- La2Fe3 in P-3m1: HSE (remark: other calculations of this phase find no net moment) total moment μ_tot 5.26 μB per formula unit